Calculations on In₂VTi₃C₂ (space group P3m1, no. 156) with r²SCAN yield a formation energy relative to the convex hull of 2 meV/atom, an atomisation energy per atom of 5.55 eV/atom, an electronic DOS g(EF) of 0.31 per eV per atom, a bare linear specific-heat coefficient γb of 5.84 mJ/(mol K²) and a crystallographic density Dx of 6.38 g cm⁻³.
With r²SCAN, we obtain for Al₃Pd₂Mg (space group P6/mmm, no. 191) a formation energy relative to the convex hull of 55 meV/atom, an atomisation energy per atom of 4.08 eV/atom, an electronic DOS g(EF) of 0.26 per eV per atom, a bare linear specific-heat coefficient γb of 3.72 mJ/(mol K²) and a crystallographic density Dx of 5.24 g cm⁻³.
Calculations on MnRh3Al4 (space group P4/mmm) with PBEsol+DMFT yield a γel of 52.376 mJ/(mol K²).
Calculations on MoNb (space group Cmmm, no. 65) with r²SCAN yield a wavenumber of the lowest-lying optical phonon at the Brillouin zone centre (negative if imaginary) of 196.8 1/cm, an average linear thermal expansion coefficient at 300 K of 5.779 ×10⁻⁶ K⁻¹, a Grüneisen coefficient at a temperature of 300 K of 1.653, an isobaric heat capacity at 300 K of 47.76 J/(mol K) and an absolute entropy at 298.15 K of 59.02 J/(mol K).
Calculations on Ge₃TiO₈ (space group Pmmm, no. 47) with r²SCAN yield an average linear thermal expansion coefficient at 300 K of 4.912 ×10⁻⁶ K⁻¹, a Grüneisen coefficient at a temperature of 300 K of 1.187, an isobaric heat capacity at 300 K of 208.3 J/(mol K) and an absolute entropy at 298.15 K of 168.5 J/(mol K).
With r²SCAN, we obtain for Mn₄CrNb₅ (space group P4/mmm, no. 123) an atomisation energy per atom of 4.81 eV/atom, an electronic DOS g(EF) of 0.42 per eV per atom, a bare linear specific-heat coefficient γb of 10.0 mJ/(mol K²) and a crystallographic density Dx of 8.52 g cm⁻³.
Calculations on CrP₂S₇ (space group C2, no. 5) with r²SCAN+rVV10 yield a vibrational contribution to the entropy at 50 K of 36 J/(mol K), a vibrational contribution to the entropy at 100 K of 93 J/(mol K), a vibrational contribution to the entropy at 200 K of 197 J/(mol K), a vibrational contribution to the entropy at 298 K of 276 J/(mol K), a vibrational contribution to the entropy at 600 K of 435 J/(mol K) and a vibrational contribution to the entropy at 1000 K of 559 J/(mol K).
Calculations on V₂TaSiC₄ (space group P3m1, no. 156) (under 4.5 GPa) with PBEsol+DMFT yield a γel of 7.376 mJ/(mol K²).